Computed values

In2ZrBr6 (P4/mnc) by r²SCAN+rVV10 → electron eff. mass (ab plane) 2.0 m₀, electron mass parallel to the c-axis 1.1 m₀
Li2Tl2NpSe4 (C2/m) by r²SCAN+rVV10 → electron effective mass along the b axis 3.8 m₀, electron m* at 6° relative to the a axis 9.6 m₀
triclinic NbW3P6O24 (P1, no. 1) by r²SCAN+U → me* (11° from [001]) 2.5 m₀, effective electron mass at 16° to the a* axis 3.3 m₀, electron effective mass at 21° from [11−1] 7.2 m₀
monoclinic SnScCuS3 (P21/m, no. 11) by DFT-r2SCAN → electron effective mass along the b axis 0.51 m₀, a-axis electron effective mass 1.4 m₀, out-of-plane (⊥ ab) electron effective mass m* 29 m₀
rhombohedral CoLuO2 (R-3m, no. 166) by r²SCAN+U → electron eff. mass (ab plane) 0.51 m₀, electron mass parallel to the c-axis 0.85 m₀
monoclinic In2Li2Te3Se (C2, no. 5) by r²SCAN+rVV10 → electron effective mass at 15° from [10−1] 0.23 m₀, electron effective mass along the b axis 0.26 m₀, electron effective mass at 29° from [101] 0.31 m₀
tetragonal RaLi2SiS4 (I-42m, no. 121) by DFT-r2SCAN → electron eff. mass (ab plane) 0.49 m₀, electron mass parallel to the c-axis 0.41 m₀
monoclinic C2H2F3KO4S (P21/c, no. 14) by r²SCAN+rVV10 → electron effective mass at 22° from [101] 0.72 m₀, electron effective mass along the b axis 0.84 m₀, electron effective mass at 7° from [10−1] 0.99 m₀
orthorhombic La3Cr2CmV2O12 (Pmm2, no. 25) by r²SCAN+U → a-axis electron effective mass 1.4 m₀, electron effective mass along the b axis 2.0 m₀, electron mass parallel to the c-axis 23 m₀
triclinic C15H13NO2 (P-1, no. 2) by r²SCAN+rVV10 → electron effective mass at 15° from [011] 3.9 m₀, effective electron mass at 6° to the a* axis 5.0 m₀, electron effective mass at 13° from [01−1] 12 m₀
monoclinic HgSO4·3H2O (Cc, no. 9) by r²SCAN+rVV10 → electron effective mass at 14° from [101] 0.64 m₀, electron effective mass along the b axis 0.66 m₀, electron effective mass at 2° from [10−1] 0.69 m₀
monoclinic NpPaNa2N4 (P2/m, no. 10) by DFT-r2SCAN → electron effective mass along the b axis 5.3 m₀, electron effective mass at 9° from [10−1] 12 m₀, electron effective mass at 8° from [101] 23 m₀
tetragonal SnSr3Br4F4 (P4mm, no. 99) by DFT-r2SCAN → electron eff. mass (ab plane) 0.58 m₀, electron mass parallel to the c-axis 4.2 m₀
β-TeO3 by DFT-r2SCAN → electron eff. mass (ab plane) 0.63 m₀, electron mass parallel to the c-axis 0.45 m₀
tetragonal PuNpLi2N4 (I-4m2, no. 119) by DFT-r2SCAN → electron eff. mass (ab plane) 7.6 m₀, electron mass parallel to the c-axis 0.79 m₀
monoclinic In2BaO4 (P21/c, no. 14) by DFT-r2SCAN → electron effective mass along the b axis 0.28 m₀, electron m* at 12° relative to the a axis 0.29 m₀, effective electron mass at 12° to the ab-plane normal 0.31 m₀
orthorhombic FeMnLiO4 (Imma, no. 74) by r²SCAN+U → a-axis electron effective mass 0.92 m₀, electron mass parallel to the c-axis 1.4 m₀, electron effective mass along the b axis 1.6 m₀
rhombohedral CoYSr3O6 (R-3c, no. 167) by r²SCAN+U → electron eff. mass (ab plane) 9.0 m₀, electron mass parallel to the c-axis 6.4 m₀
monoclinic VSrF5 (C2/c, no. 15) by r²SCAN+U → electron effective mass along the b axis 28 m₀, a-axis electron effective mass 29 m₀
benitoite-type MgKP3O9 by DFT-r2SCAN → electron eff. mass (ab plane) 0.52 m₀, electron mass parallel to the c-axis 0.58 m₀
orthorhombic NaYB4H16 (C2221, no. 20) by DFT-r2SCAN → a-axis electron effective mass 1.4 m₀, electron effective mass along the b axis 1.4 m₀, electron mass parallel to the c-axis 3.2 m₀
monoclinic PtCaH2F8 (C2/m, no. 12) by r²SCAN+rVV10 → electron effective mass along the b axis 3.4 m₀, electron mass parallel to the c-axis 23 m₀
monoclinic C18H22Cl4N10O3Re2 (C2/m, no. 12) by r²SCAN+rVV10 → electron effective mass at 20° from [101] 16 m₀, electron effective mass along the b axis 47 m₀
trigonal CdMg2Rb3F9 (P-3m1, no. 164) by DFT-r2SCAN → electron eff. mass (ab plane) 0.60 m₀, electron mass parallel to the c-axis 0.69 m₀